wurtzite MgSe in P63mc, electrons; HSE06 + spin-orbit coupling; highest power factor normalised by the relaxation time at 300 K: 1.9 ×10¹⁰ W/(m K² s); highest power factor normalised by the relaxation time at 600 K: 5.2 ×10¹⁰ W/(m K² s); highest power factor normalised by the relaxation time at 900 K: 9.2 ×10¹⁰ W/(m K² s)
MoCr2Si6 in C222, holes; HSE06 + spin-orbit coupling; peak relaxation-time-normalized power factor at 300 K with S at least 100 μV K⁻¹ in absolute value: 7.9 ×10¹⁰ W/(m K² s)
AsS2 in P21, mobile electrons; HSE06 + spin-orbit coupling; peak relaxation-time-normalized power factor at 300 K with S at least 100 μV K⁻¹ in absolute value: 6.8 ×10¹⁰ W/(m K² s)
CsNaS in P4/nmm, p-type carriers; HSE06 + spin-orbit coupling; peak relaxation-time-normalized power factor at 300 K with S at least 100 μV K⁻¹ in absolute value: 9.2 ×10¹⁰ W/(m K² s)
YNbN2 in P63/mmc, p-type carriers; HSE06 + spin-orbit coupling; highest power factor normalised by the relaxation time at 300 K: 3.0 ×10¹⁰ W/(m K² s); highest power factor normalised by the relaxation time at 600 K: 7.8 ×10¹⁰ W/(m K² s); highest power factor normalised by the relaxation time at 900 K: 13 ×10¹⁰ W/(m K² s)
LaCuSi in P63/mmc, mobile electrons; HSE06 + spin-orbit coupling; highest power factor normalised by the relaxation time at 600 K: 10 ×10¹⁰ W/(m K² s); highest power factor normalised by the relaxation time at 900 K: 19 ×10¹⁰ W/(m K² s)
HgZn3Se4 in Pmn21, p-type carriers; r2SCAN + spin-orbit coupling; highest power factor normalised by the relaxation time at 600 K: 17 ×10¹⁰ W/(m K² s); highest power factor normalised by the relaxation time at 900 K: 32 ×10¹⁰ W/(m K² s)
Cu4TiS4 in I-42m, p-type carriers; HSE06 + spin-orbit coupling; highest power factor normalised by the relaxation time at 300 K: 18 ×10¹⁰ W/(m K² s); highest power factor normalised by the relaxation time at 600 K: 38 ×10¹⁰ W/(m K² s); highest power factor normalised by the relaxation time at 900 K: 48 ×10¹⁰ W/(m K² s)